First-principles data

Q: What does r2SCAN give for Fe2Pd3 (Cmcm)?
A: The V_zz at the Fe nucleus is 0.64 ×10²¹ V/m² and the asymmetry parameter of the electric field gradient at Fe is 0.07.

Q: What does r2SCAN give for La2Ir2In (C2/c)?
A: The V/N is 23.9 Å³/atom.

Q: What does r2SCAN+rVV10 give for orthorhombic KSc4Te6 (Cmcm, No. 63)?
A: The net spin moment is 0.00 μB/atom.

Q: What does r2SCAN give for monoclinic LiBaNpO5 (C2/c, No. 15)?
A: The hole effective mass at 3° from the normal to the bc plane is 1.2 mₑ, the m_h* along b is 2.4 mₑ and the valence-band hole effective mass at an angle of 3° to c is 5.7 mₑ.

Q: What does r2SCAN give for monoclinic Na2CdUS4 (P2/m, No. 10)?
A: The ΔH_f is -1.46 eV atom⁻¹.

Task: estimate the r2SCAN+rVV10 result for orthorhombic Ba4As (Fdd2, No. 43).
Answer: Ba 5d PDOS at E_F (states/eV/Ba atom) 0.13, As 4s PDOS at E_F (states/eV/As atom) 0.005 and As 4p PDOS at E_F (states/eV/As atom) 0.025

Task: estimate the r2SCAN+U result for monoclinic Ca4FeAl5Si6O24(OH)2 (Pm, No. 6).
Answer: V/N 10.4 Å³/atom

Task: estimate the r2SCAN+rVV10 result for a (001) slab of triclinic GeVTe3 (P-1, No. 2) (outermost layer 3 Te, subsurface Ge).
Answer: work function Φ 5.28 eV

Q: What does r2SCAN+rVV10 give for tetragonal MgTiTe (I4/mmm, No. 139)?
A: The theoretical band gap E_g is 0.00 eV.

Task: estimate the PBEsol result for orthorhombic YAuAg (Cmcm, No. 63).
Answer: polycrystalline longitudinal elastic wave velocity v_l 3.738 km/s, transverse sound velocity v_t of the polycrystalline aggregate 1.787 km/s and elastic-constant Debye temperature T_D 217.6 K

Q: What does LDA give for orthorhombic In6PSb5 (C222, No. 21) (at 2 GPa)?
A: The theoretical band gap E_g is 0.00 eV.

Task: estimate the Boltzmann equation in r2SCAN result for delafossite CuGaO2 (R-3m, No. 166) (temperature: 300).
Answer: orientation-averaged phonon thermal conductivity at room temperature from r²SCAN Boltzmann transport calculations 29.50 W m⁻¹ K⁻¹, minimum principal component of κ_ph(300 K) from the BTE at the r²SCAN level 23.17 W m⁻¹ K⁻¹, κ_L,max/κ_L,min at room temperature (r2SCAN, BTE) 1.82, ⟨Γ/ω⟩ (phonon BTE, r2SCAN, 300 K) 1.82 % and relative coherence contribution to the lattice thermal conductivity at room temperature (BTE, r2SCAN) 0.48 %